Calculated properties

At the DFT-PBEsol level, SnHgSTe [I-4m2] shows a cell volume V of 407.2 Å³, a number of formula units Z of 4 and a volume per atom of 25.45 Å³.
According to DFT-HSE06, GaZn2HgCu3SiTe8 [P222] has a cell volume V (Z = 1) of 453.3 Å³.
At the SCAN level, Na2CdSnS4 [C2] shows a cell volume V (16 atoms) of 422.4 Å³ and a volume per atom of 26.40 Å³.
According to r²SCAN+rVV10, PuRbI6 [C2/m] has a cell volume V (Z = 2) of 716.5 Å³.
According to PET-OMat-S (machine-learned potential), Ni2SrO6 [P-31m] has a cell volume V of 113.2 Å³ and a number of formula units Z of 1.
At the DFT-r2SCAN level, Pt2Nb5 [I4/mmm] shows a cell volume V (Z = 2) of 243.0 Å³.
According to revPBE, Rb4PCl [P-6m2] has a cell volume V (Z = 1) of 250.9 Å³.
At the PBE+D3(BJ) level, W2Se3Te [C2/m] shows a cell volume V of 505.7 Å³ and a number of formula units Z of 4.
According to MACE-MPA-0 (machine-learned potential), CuPdNi3 [Cmcm] has a cell volume V (20 atoms) of 241.9 Å³.
At the SevenNet-l3i5 (machine-learned potential) level, CuPd2Zr [I4/mmm] shows a cell volume V (8 atoms) of 127.8 Å³.
According to PET-OMAD-S (machine-learned potential), SnSi7 [P-43m] has a cell volume V of 172.5 Å³ and a number of formula units Z of 1.
At the r²SCAN+rVV10 level, TlGeAsTe3 [P2_1/m] shows a cell volume V (Z = 2) of 360.0 Å³.
At the MACE-MPA-0 (machine-learned potential) level, Mg (elemental magnesium) [Im-3m] shows a cell volume V (2 atoms) of 45.33 Å³.
According to DFT-HSE06, Zr3SnO8 [P1] has a cell volume V of 141.1 Å³ and a number of atoms in the cell of 12.
At the DFT-HSE06 level, InTlF6 [R-3] shows a cell volume V (hexagonal axes) of 405.4 Å³ and a number of atoms in the cell of 24.
According to PET-OMat-S (machine-learned potential), ZnPt2Rh [I4/mmm] has a cell volume V (Z = 2) of 118.5 Å³.
According to SevenNet-0 (machine-learned potential), BaLaO6I [P312] has a cell volume V (9 atoms) of 164.8 Å³.
At the DFT-r2SCAN level, CaC2 (calcium dicarbide) [P4_2/mnm] shows a cell volume V of 103.2 Å³, a number of formula units Z of 2 and a volume per atom of 17.20 Å³.
According to PET-OMAD-S (machine-learned potential), ZnSe (zinc monoselenide) [P6_3/mmc] has a cell volume V (4 atoms) of 74.04 Å³.
According to MACE-MPA-0 (machine-learned potential), Ba2PCl [R-3m] has a cell volume V (hexagonal axes) of 429.4 Å³ and a number of atoms in the cell of 12.
At the PET-OMAD-S (machine-learned potential) level, Ta5W2C7 [R-3m] shows a cell volume V (hexagonal axes, Z = 3) of 451.5 Å³ and a volume per atom of 10.75 Å³.
At the DFT-r2SCAN level, BaTiTeO6 [P-31c] shows a cell volume V (18 atoms) of 272.0 Å³ and a volume per atom of 15.11 Å³.
At the DFT-PBEsol level, Rb2SeCl4IBr [I4mm] shows a cell volume V of 552.8 Å³, a number of formula units Z of 2 and a volume per atom of 30.71 Å³.
At the r²SCAN+rVV10 level, ordered ZnIn0.5Ga0.5AsTe [Pm] shows a cell volume V of 213.0 Å³ and a number of atoms in the cell of 8.
At the SevenNet-l3i5 (machine-learned potential) level, CaLaSn2O6 [R32] shows a cell volume V (hexagonal axes) of 425.1 Å³ and a number of formula units Z of 3.
At the r²SCAN+U+rVV10 level, Mo3Cl7 [C2/m] shows a cell volume V of 1059 Å³, a number of atoms in the cell of 40 and a volume per atom of 26.48 Å³.
At the DFT-PBE level, CoEr2S4 [Fd-3m] shows a cell volume V of 1276 Å³ and a number of atoms in the cell of 56.
According to PET-MAD-S 1.6 (machine-learned potential), FrInO2 [I-42d] has a cell volume V (16 atoms) of 349.9 Å³ and a volume per atom of 21.87 Å³.
According to DFT-PBEsol, AlIn2Sc3N6 [P2/m] has a cell volume V of 134.5 Å³ and a number of formula units Z of 1.
According to SevenNet-l3i5 (machine-learned potential), SmKTe2 [R-3m] has a cell volume V (hexagonal axes) of 449.4 Å³, a number of atoms in the cell of 12 and a volume per atom of 37.45 Å³.
At the DFT-r2SCAN level, NaGaOS [Pmc21] shows a cell volume V of 146.3 Å³ and a number of atoms in the cell of 8.
At the OFR2 level, ZrAgAl [I4mm] shows a cell volume V (Z = 2) of 107.1 Å³.